[r2SCAN] orthorhombic MoO3 (Pna21), T = 300 K: v_median of heat carriers along the axis of smallest κ = 1.9 km s⁻¹, median relaxation time τ of the heat carriers in the most thermally resistive direction = 2.7 ps
[r²SCAN+rVV10] monoclinic HfSe3 (P21/m), T = 300 K: median heat-carrier speed in the most thermally conductive direction = 1.9 km s⁻¹, median τ of heat-carrying phonons along the κ_max direction = 18 ps
[r²SCAN+rVV10] monoclinic MgPSeS2 (C2/m), T = 300 K: v_median of heat carriers along the axis of smallest κ = 1.8 km s⁻¹, median relaxation time τ of the heat carriers in the most thermally resistive direction = 34 ps
[r2SCAN] orthorhombic MgSn2O3 (Pnma), T = 600 K: v_median of heat carriers along the axis of smallest κ = 1.6 km s⁻¹, median relaxation time τ of the heat carriers in the most thermally resistive direction = 6.5 ps
[r2SCAN] orthorhombic BaY2O4 (Pnma), T = 600 K: v_median of heat carriers along the axis of smallest κ = 2.4 km s⁻¹, median relaxation time τ of the heat carriers in the most thermally resistive direction = 8.8 ps
[r²SCAN+rVV10] triclinic AuSiF6 (P-1), T = 300 K: median heat-carrier speed in the most thermally conductive direction = 2.0 km s⁻¹
[r²SCAN+rVV10] SrAl2Te4 (I422), at 300 K: median heat-carrier speed in the most thermally conductive direction = 1.5 km s⁻¹, median τ of heat-carrying phonons along the κ_max direction = 7.8 ps
[r²SCAN+U] Ni3O4 (Cmmm), at 300 K: v_median of heat carriers along the axis of smallest κ = 2.9 km s⁻¹, median relaxation time τ of the heat carriers in the most thermally resistive direction = 23 ps
[r2SCAN] hexagonal Pb2(BO3)F (P63/m), T = 300 K: median speed of heat-carrying phonons = 1.4 km s⁻¹, median lifetime of the phonons responsible for heat conduction = 7.4 ps
[r²SCAN+rVV10] BiSbTe2S (R3m), at 300 K: v_median of heat carriers along the axis of smallest κ = 1.0 km s⁻¹, median relaxation time τ of the heat carriers in the most thermally resistive direction = 64 ps
[r2SCAN] beta-BaP2O6, T = 600 K: median heat-carrier speed in the most thermally conductive direction = 1.8 km s⁻¹, median τ of heat-carrying phonons along the κ_max direction = 0.67 ps
[r2SCAN] trigonal MgAs2O6 (P-31m), T = 600 K: v_median of heat carriers along the axis of smallest κ = 2.5 km s⁻¹, median relaxation time τ of the heat carriers in the most thermally resistive direction = 5.0 ps